First-principles data

Compound, Space group, Functional, Result
KCr2Cl6, P-31m, r2SCAN+U+rVV10, energy above hull 41 meV/atom; density 2.54 g/cm³
Ag3Co(NH3)2(CN)6, C2/c, r2SCAN+rVV10, energy above hull 259 meV/atom; cohesive energy 4.60 eV/atom; density 2.86 g/cm³
CsRb2ScI6, R3, r2SCAN+rVV10, energy above hull 73 meV/atom; cohesive energy 3.11 eV/atom; density 3.76 g/cm³; formation energy with spin-orbit coupling -1.558 eV/atom
tetragonal YOCl, -, r2SCAN, energy above hull 17 meV/atom; cohesive energy 6.18 eV/atom; density 4.59 g/cm³